Al3 Bi4 N7 (R3m) by LDA => density of states within about 0.4 eV of the Fermi level 0.260 states/eV per atom
Sn2Si6C7Ge (Cm) by HSE06 => density of states within about 0.4 eV of the Fermi level 0.043 states/eV per atom
Cr3MnSe8 (R-3m), -4.5% biaxial strain in the (0001) plane by rev-vdW-DF2 => density of states within about 0.4 eV of the Fermi level 0.630 states/eV per atom, spin polarisation near the Fermi level 53.88 %, largest spin moment on one atom 2.766 μB, energy relative to the unstrained cell 27.22 meV/atom, mean in-plane stress, positive in tension -4.848 GPa
ordered Mg3In0.5Al0.5 (P4/mmm), Mg-site Ag (Ag_Mg) (next to 2 Al, 2 In and 8 Mg), 4.17% Ag by HSEsol => density of states within about 0.4 eV of the Fermi level 0.349 states/eV per atom
Co10 Mn8 Ni1 Pd1 (I4/mmm), at 7.5 GPa by r2SCAN => density of states within about 0.4 eV of the Fermi level 0.825 states/eV per atom, spin polarisation near the Fermi level 31.60 %, largest spin moment on one atom 2.962 μB
C3 Nb2 Ti2 (P-1), neutral Ti on the Nb site (Ti_Nb), 28-atom cell by SOGGA11 => density of states within about 0.4 eV of the Fermi level 0.407 states/eV per atom
N2 Sc3 Si1 (P63/mmc), at 6 GPa by LDA => density of states within about 0.4 eV of the Fermi level 0.202 states/eV per atom
Ru4NiPt3Al8 (I4/mmm) by HSE06 => density of states within about 0.4 eV of the Fermi level 0.129 states/eV per atom
RuO2 (ruthenia) (Pnnm), on the lattice of RuN2 by r2SCAN => density of states within about 0.4 eV of the Fermi level 0.618 states/eV per atom, highest zone-centre vibration of the computed cell 821.0 cm⁻¹
Ta2Si5C4Ge3 (R3m), at 1 GPa by vdW-DF2 => density of states within about 0.4 eV of the Fermi level 0.387 states/eV per atom
As1 Mn1 O1 Rh1 (P4/nmm), neutral N interstitial (N_i), 32-atom cell by HSE06 => density of states within about 0.4 eV of the Fermi level 0.141 states/eV per atom, spin polarisation near the Fermi level 15.05 %, net spin moment of the cell 2.162 μB, largest spin moment on one atom 4.227 μB
Fe1 Ni3 Y4 (I4/mmm) by mBEEF => density of states within about 0.4 eV of the Fermi level 0.695 states/eV per atom
MgZnSi (Pmmn), 2 + 2 superlattice by HSE06 => density of states within about 0.4 eV of the Fermi level 0.107 states/eV per atom
Ag2 Ru1 Zn5 (Fmmm), neutral vacancy on the Ag sublattice (V_Ag), 32-atom cell by r2SCAN-L => density of states within about 0.4 eV of the Fermi level 0.350 states/eV per atom
C3 Ti3 Zr1 (Cmcm) by SOGGA => density of states within about 0.4 eV of the Fermi level 0.430 states/eV per atom
Ni1 Si1 Ta1 (R-3m), Si-site Zn (Zn_Si), 1 in 8 by rev-vdW-DF2 => density of states within about 0.4 eV of the Fermi level 0.574 states/eV per atom
La2 Ni1 Ru3 (R-3m) by LAK (remark: doubtful: the average over energy may be far from the value at the Fermi level itself, and can even change the other way) => density of states within about 0.4 eV of the Fermi level 0.767 states/eV per atom
In2GeSTe2 (P3m1), neutral In vacancy (next to 3 S and 3 Te), 24-atom cell by HSE06 => density of states within about 0.4 eV of the Fermi level 0.192 states/eV per atom
TaTiMoPt (I4/mmm) by OFR2 => density of states within about 0.4 eV of the Fermi level 0.715 states/eV per atom
InSn (Fddd) by HISS => density of states within about 0.4 eV of the Fermi level 0.423 states/eV per atom
S3 Se5 Ta2 W2 (P3m1), neutral S on the W site (S_W) (site 2 of 2), 36-atom cell by optB88-vdW => density of states within about 0.4 eV of the Fermi level 0.423 states/eV per atom
Co2 Fe3 Ni3 (P4mm) by PBEsol => density of states within about 0.4 eV of the Fermi level 1.146 states/eV per atom, spin polarisation near the Fermi level -41.62 %, largest spin moment on one atom 2.535 μB
Ba4 Bi3 O12 Sc1 (Im-3m) by PBEsol => density of states within about 0.4 eV of the Fermi level 0.157 states/eV per atom
Hf3 O11 Sr4 Ti1 (Pm) by PBEsol => density of states within about 0.4 eV of the Fermi level 0.237 states/eV per atom